compound, space group, case, theory, remark, result
BaSi2O2N2, No. 60, "vanadium atom occupying a Si lattice site, in the growth regime where the defect forms most readily", r2SCAN with HSE06 band edges, -, formation energy with Fermi level at valence band top (charge 0) 1.85 eV; formation energy with Fermi level at valence band top (charge -1) 5.43 eV
ordered Mg0.5Hg0.5Se, No. 115, "La atom occupying a Hg lattice site, in the growth regime where the defect forms most readily", r2SCAN+rVV10 with HSE06 band edges, -, formation energy with Fermi level at valence band top (charge +1) 0.27 eV; formation energy with Fermi level at valence band top (charge 0) 1.77 eV
magnesium cyanamide, No. 194, "S atom occupying a N lattice site, in the growth regime where the defect forms most readily", r2SCAN with HSE06 band edges, -, formation energy with Fermi level at valence band top (charge +1) 2.05 eV; formation energy with Fermi level at valence band top (charge 0) 4.74 eV; formation energy with Fermi level at valence band top (charge -1) 7.73 eV; formation energy with Fermi level at valence band top (charge -2) 11.98 eV; formation energy with Fermi level at valence band top (charge -3) 16.90 eV
Ca3InP3, No. 62, "In-on-P antisite defect, Wyckoff position 4c at (0.05, 0.25, 0.37), growth conditions giving the defect its lowest formation energy", r2SCAN with HSE06 band edges, -, formation energy with Fermi level at valence band top (charge -2) 4.20 eV
Pb2(BO3)Br, No. 150, "Se atom occupying a Br lattice site, in the growth regime where the defect forms most readily", r2SCAN with HSE06 band edges, -, formation energy with Fermi level at valence band top (charge +3) -0.35 eV; formation energy with Fermi level at valence band top (charge +2) 0.17 eV; formation energy with Fermi level at valence band top (charge +1) 0.36 eV; formation energy with Fermi level at valence band top (charge 0) 1.24 eV; formation energy with Fermi level at valence band top (charge -1) 2.58 eV
Be2Ge2As3P, No. 5, "Ni atom occupying a Ge lattice site, in the growth regime where the defect forms most readily", r2SCAN with HSE06 band edges, -, formation energy with Fermi level at valence band top (charge 0) 1.77 eV; formation energy with Fermi level at valence band top (charge -1) 2.20 eV; formation energy with Fermi level at valence band top (charge -2) 3.26 eV; formation energy with Fermi level at valence band top (charge -3) 5.18 eV
chalcopyrite magnesium germanium phosphide, -, "Co atom occupying a Mg lattice site, in the growth regime where the defect forms most readily", r2SCAN with HSE06 band edges, -, formation energy with Fermi level at valence band top (charge +3) 2.42 eV; formation energy with Fermi level at valence band top (charge +2) 2.10 eV; formation energy with Fermi level at valence band top (charge +1) 1.57 eV; formation energy with Fermi level at valence band top (charge 0) 1.73 eV; formation energy with Fermi level at valence band top (charge -1) 3.15 eV; formation energy with Fermi level at valence band top (charge -2) 5.52 eV
Cs4Mg3H10, No. 64, "Tb atom occupying a Mg lattice site, Wyckoff position 8f (0, 0.12, 0.84), chemical potentials set by the host's decomposition products", r2SCAN with HSE06 band edges, -, formation energy with Fermi level at valence band top (charge +1) -1.42 eV; formation energy with Fermi level at valence band top (charge 0) 1.58 eV; formation energy with Fermi level at valence band top (charge -1) 5.65 eV; formation energy with Fermi level at valence band top (charge -2) 10.32 eV
rhombohedral bismuth(III) selenide, No. 166, "O atom occupying a Se lattice site, Wyckoff position 6c at (0, 0, 0.21), growth conditions giving the defect its lowest formation energy", r2SCAN+rVV10 with HSE06 band edges, -, formation energy with Fermi level at valence band top (charge +4) 1.69 eV
Ga5As3S3, Pmm2, "interstitial As, in the growth that favours it most", r2SCAN with HSE06 band edges, -, formation energy with Fermi level at valence band top (charge -1) 3.23 eV
antifluorite sodium sulphide, -, "Mg atom occupying a Na lattice site, in the growth regime where the defect forms most readily", r2SCAN with HSE06 band edges, -, formation energy with Fermi level at valence band top (charge +1) -2.47 eV; formation energy with Fermi level at valence band top (charge 0) 0.95 eV
Ba3As2P4O16, C2/c, "Tm on Ba's site, site 4e at 0 0.03 0.25, in the growth that favours it most", r2SCAN with HSE06 band edges, -, formation energy with Fermi level at valence band top (charge +1) -1.87 eV; formation energy with Fermi level at valence band top (charge 0) 2.22 eV; formation energy with Fermi level at valence band top (charge -2) 9.99 eV; formation energy with Fermi level at valence band top (charge -3) 14.10 eV
AuSbO3, No. 12, "O vacancy, 4i site, fractional coordinates 0.45, 0, 0.68, in equilibrium with the competing phases the host would decompose into", r2SCAN with HSE06 band edges, "The perfect crystal gains by a distortion that a defect or a carrier set off in another calculation, so it is probably unstable at 0 K, and these numbers are for the undistorted form", formation energy with Fermi level at valence band top (charge 0) 2.82 eV; formation energy with Fermi level at valence band top (charge -1) 3.61 eV
lithium orthothioborate, No. 62, "S vacancy, Wyckoff position 4c at (0.3, 0.25, 0.16), growth conditions giving the defect its lowest formation energy", r2SCAN with HSE06 band edges, -, formation energy with Fermi level at valence band top (charge +2) -0.47 eV; formation energy with Fermi level at valence band top (charge +1) 1.25 eV; formation energy with Fermi level at valence band top (charge 0) 3.12 eV; formation energy with Fermi level at valence band top (charge -1) 7.27 eV
chalcopyrite copper aluminum disulfide, -, "Al vacancy, in the growth regime where the defect forms most readily", r2SCAN with HSE06 band edges, -, formation energy with Fermi level at valence band top (charge -3) 6.12 eV
strontium thioaluminate, No. 70, "Sr self-interstitial, in the growth regime where the defect forms most readily", r2SCAN with HSE06 band edges, further charges may be stable, formation energy with Fermi level at valence band top (charge +2) -3.40 eV; formation energy with Fermi level at valence band top (charge +1) 0.18 eV